Computed values

formula; space group; functional; remark; result; measured
Heusler Co2MnSi; Fm-3m, No. 225; r²SCAN + SOC; -; spin magnetisation 1.34 T; saturation magnetisation = 1.282 T (bulk)
rhombohedral Yb3BiRu4O14; R-3m, No. 166; DFT-r2SCAN; -; "field gradient Vzz (Bi) -15.7 ×10²¹ V/m²; field gradient's asymmetry (Bi) 0.31; quadrupole coupling size (Bi) 160 MHz; highest NQR line (Bi) 26.5 MHz"; -
triclinic barium tetrapolyphosphate; P-1, No. 2; DFT-r2SCAN; -; distance to the next valence band 0.00 eV; -
AgZnInTe3; Cm; r²SCAN+rVV10; -; "energy above hull 14 meV/atom; cohesive energy 2.88 eV/atom; density 5.88 g/cm³; formation energy with spin-orbit coupling -0.374 eV/atom"; -
monoclinic thorium tritelluride; P21/m, No. 11; r²SCAN + SOC; The undoped crystal's own electrons and holes change the coefficient by 10 μV/K or more up to 10¹⁹ per cm³ at 600 K and up to 10²⁰ at 900 K, and the second set's often at heavier doping and lower temperature too. Those values, of which some even have their sign reversed, hang on the gap, and on giving electrons and holes the same relaxation time. r2SCAN usually makes a gap too narrow; "undoped Seebeck coefficient (best conducting, 300 K) -906 μV/K; undoped Seebeck coefficient (best conducting, 600 K) -575 μV/K; undoped Seebeck coefficient (best conducting, 900 K) -445 μV/K; undoped Seebeck coefficient (second, 300 K) 913 μV/K; undoped Seebeck coefficient (second, 600 K) 544 μV/K; undoped Seebeck coefficient (second, 900 K) 436 μV/K"; -
Nb5Mn; P4/mmm; DFT-r2SCAN; -; "magnetisation 0.14 T; spin polarisation at Fermi level -21 %"; -
rock-salt CsCl; Fm-3m; DFT-PBEsol; -; "shear modulus (Hill average) 6.72 GPa; Young's modulus (Hill average) 17.51 GPa; elastic constant C11 34.46 GPa; elastic constant C12 5.07 GPa; elastic constant C44 3.73 GPa"; "CsCl (Pm-3m): shear modulus = 10.1 GPa (298 K, Hill average of single-crystal elastic constants, ultrasonic); CsCl (cubic, Pm-3m): Young's modulus = 25 GPa (293 K, polycrystal average from single-crystal data)"
tetragonal copper iron diselenide; P-42m, No. 111; r²SCAN0; -; formation energy -0.56 eV per atom; -